{"compound": "Ir2NbNi4Ta", "space_group": "Amm2", "method": "DFT-r2SCAN", "unit cell volume [Å³]": 209.9, "number of formula units Z": 2}
{"compound": "Nb2PdSi4Ta", "space_group": "Pm", "method": "PET-OMat-S (machine-learned potential)", "unit cell volume [Å³]": 124.6, "number of atoms in the cell": 8}
{"compound": "Al2AsGa2N3", "space_group": "P3m1", "method": "PET-MAD-S 1.6 (machine-learned potential)", "unit cell volume [Å³]": 105.3, "number of formula units Z": 1}
{"compound": "alpha-PbO2-type O2Sn", "space_group": "Pbcn", "method": "r²SCAN+rVV10", "unit cell volume [Å³]": 141.3, "number of atoms in the cell": 12}
{"compound": "CO3Sr", "space_group": "R3m", "method": "DFT-r2SCAN", "unit cell volume (hexagonal axes) [Å³]": 192.6, "number of formula units Z": 3, "volume per atom [Å³]": 12.84}
{"compound": "Cu2Mg11Te27Zn15", "space_group": "R3m", "method": "DFT-r2SCAN", "unit cell volume (hexagonal axes, 165 atoms) [Å³]": 4935}
{"compound": "AlSH", "space_group": "P1", "method": "r²SCAN+D3(BJ)", "unit cell volume [Å³]": 112.5, "number of formula units Z": 2, "volume per atom [Å³]": 18.75}
{"compound": "Cu3KS2", "space_group": "P-3m1", "method": "DFT (LDA)", "remark": "doubtful: it relaxed to a cell whose proportions differ from the given one's by over 8%", "unit cell volume (6 atoms) [Å³]": 121.6, "volume per atom [Å³]": 20.26}
{"compound": "O3-NaO2Rh", "space_group": "R-3m", "method": "DFT-PBEsol", "unit cell volume (hexagonal axes) [Å³]": 128.6, "number of atoms in the cell": 12, "volume per atom [Å³]": 10.71}
{"compound": "cubic CaVO3", "space_group": "Pm-3m", "method": "PET-OMat-S (machine-learned potential)", "unit cell volume [Å³]": 57.08, "number of atoms in the cell": 5}
{"compound": "Cu3PdSr4", "space_group": "Pm", "method": "PET-MAD-S 1.6 (machine-learned potential)", "unit cell volume [Å³]": 254.0, "number of formula units Z": 1}
{"compound": "cubic BaPbO3", "space_group": "Pm-3m", "method": "AM05", "unit cell volume (5 atoms) [Å³]": 81.34}
{"compound": "GeMn2PrSi", "space_group": "I4mm", "method": "DFT-PBEsol", "unit cell volume (10 atoms) [Å³]": 159.6}
{"compound": "Ni4Ti3Zn", "space_group": "C2/m", "method": "MACE-MPA-0 (machine-learned potential)", "unit cell volume (Z = 2) [Å³]": 212.4}
{"compound": "MoRu", "space_group": "P2_1/m", "method": "DFT-r2SCAN", "unit cell volume (Z = 2) [Å³]": 58.75}
{"compound": "Fe2TiO5", "space_group": "Cmcm", "method": "rigid-ion Morse (force field)", "remark": "not the ground state", "unit cell volume [Å³]": 353.6, "number of atoms in the cell": 32}
{"compound": "Zn2Sc2S5", "space_group": "R-3m", "method": "r²SCAN+rVV10", "unit cell volume (hexagonal axes) [Å³]": 579.1, "number of atoms in the cell": 27}
{"compound": "Be2S3Zn", "space_group": "Cc", "method": "PET-MAD-S 1.6 (machine-learned potential)", "unit cell volume (24 atoms) [Å³]": 384.3}
{"compound": "MgCdTe2", "space_group": "P-4m2", "method": "PET-MAD-S 1.6+D3(BJ) (machine-learned potential)", "unit cell volume [Å³]": 135.0, "number of formula units Z": 1, "volume per atom [Å³]": 33.74}
{"compound": "BBe2F2KO3", "space_group": "R32", "method": "DFT-r2SCAN", "unit cell volume (hexagonal axes) [Å³]": 314.3, "number of atoms in the cell": 27}
{"compound": "Al2AsBP2", "space_group": "Imm2", "method": "PET-OMAD-S (machine-learned potential)", "unit cell volume (12 atoms) [Å³]": 215.2, "volume per atom [Å³]": 17.93}
{"compound": "PtHg", "space_group": "P4/mmm", "method": "HSEsol", "unit cell volume [Å³]": 33.98, "number of atoms in the cell": 2}
{"compound": "rhombohedral Sb", "space_group": "R-3m", "method": "vdW-DF2", "unit cell volume (hexagonal axes, 6 atoms) [Å³]": 229.8, "volume per atom [Å³]": 38.30}
{"compound": "CuGdP3Zn2", "space_group": "P6_3/mmc", "method": "DFT-r2SCAN", "unit cell volume [Å³]": 264.9, "number of formula units Z": 2}
{"compound": "Ca3O6W", "space_group": "P2_1/c", "method": "HSEsol", "unit cell volume [Å³]": 250.6, "number of atoms in the cell": 20}
{"compound": "GeMnO4", "space_group": "Pmmm", "method": "DFT-r2SCAN", "unit cell volume [Å³]": 111.1, "number of atoms in the cell": 12}
{"compound": "Cd2ZnTe3", "space_group": "P3m1", "method": "MACE-MPA-0 (machine-learned potential)", "unit cell volume (Z = 1) [Å³]": 206.4}
{"compound": "S3Se2TeZn6", "space_group": "P1", "method": "DFT-r2SCAN", "unit cell volume (Z = 1) [Å³]": 263.6, "volume per atom [Å³]": 21.97}
{"compound": "xonotlite (Ca6H2O19Si6)", "space_group": "P-1", "method": "DFT-r2SCAN", "unit cell volume (Z = 1) [Å³]": 440.9}
{"compound": "AlCuGaPt", "space_group": "F-43m", "method": "DFT-HSE06", "unit cell volume (Z = 4) [Å³]": 223.5, "volume per atom [Å³]": 13.97}
{"compound": "hcp Mg", "method": "BLYP", "unit cell volume [Å³]": 46.90, "number of atoms in the cell": 2}
{"compound": "LiRhIn2", "space_group": "Fm-3m", "method": "DFT-r2SCAN", "unit cell volume [Å³]": 270.1, "number of formula units Z": 4}